First-principles data

formula; symmetry; functional; remark; magnetic moment [μB/formula unit]
tetragonal Ga₃Al; P4₂/mnm, #136; r2SCAN meta-GGA; -; 0.00
K6SiO4Br2; F-43m; r2SCAN+rVV10; -; 0.00
hexagonal PrAuSn; P6₃/mmc, #194; GGA-PBE; another spin order may be lower; 2.17
tetragonal ZrTaSe; P4/nmm, #129; r2SCAN+rVV10; -; 0.00
tetragonal PtNi₈; I4/mmm, #139; HSE06 hybrid DFT; -; 7.24
Y4SiBi2Br; I4/mmm; r2SCAN meta-GGA; -; 0.00
tetragonal Zn₂GeS₄; I4̄2m, #121; GGA-PBE; -; 0.00
trigonal Cu₇V₂O₆; P3̄, #147; r2SCAN+U; the magnetic order is undecided; 1.00
NaLi2ScS3; P3m1; r2SCAN meta-GGA; -; 0.00
FeNiTi2O6; R3; r2SCAN meta-GGA; -; 0.00
monoclinic Sb₂S₃; P2₁/m, #11; GGA-PBEsol; -; 0.00
tetragonal Ti₉Zn₂Ga; P4/mmm, #123; r2SCAN meta-GGA; -; 0.00
tetragonal Zr₃Fe₂Rh; P4/mmm, #123; GGA-PBEsol; -; 0.91
double perovskite Ba₂EuSbO₆; -; revPBE+D3; in its own antiferromagnetic order; 0.00
Ca2AsBr; R-3m; HSEsol; -; 0.00
trigonal CsAgOsBr₆; P312, #149; r2SCAN+rVV10; -; 0.00
orthorhombic Mn₂AlGaGe₂; Imma, #74; r2SCAN meta-GGA; another spin order may be lower; 4.83
tetragonal TiGe₂; I4/mmm, #139; r2SCAN meta-GGA; -; 0.00
Ni3Pd5Se; Amm2; r2SCAN meta-GGA; the magnetic order is undecided; 0.00
rhombohedral CoNiTi₂O₆; R3, #146; BLYP; not the ground state; 5.0
orthorhombic Pb₂CdFeO₄; Pmmm, #47; GGA-PBEsol; another spin order may be lower; 3.10
trigonal VHfS₂Se₂; P3̄m1, #164; GGA-PBEsol; another spin order may be lower; 0.98
tolbachite (CuCl2); C2/m; r2SCAN meta-GGA; in its own antiferromagnetic order; 0.00
orthorhombic Rb₇Au₅O₂; Immm, #71; GGA-PBE; -; 0.00
BONH2; P21/m; HSE06+D3; -; 0.00
cubic Ni₄TiGeO₈; F4̄3m, #216; r2SCANh; -; 0.00
monoclinic Zn₁₅Ni₁₃Al₂O₃₀(OH)₂; Cm, #8; r2SCAN+U; -; 2.00
cubic Ba₄Mo₃TcO₁₂; Im3̄m, #229; r2SCAN meta-GGA; -; 0.00
rhombohedral CsPb₂₆Se₂₆F; R3m, #160; HSEsol; -; 0.00
HfTiFe10; C2/m; AM05; "doubtful; another spin order may be lower"; 19.91
La4CoZn; F-43m; GGA-PBE; -; 0.00
orthorhombic CeMoC₂; Pnma, #62; r2SCAN meta-GGA; -; 0.00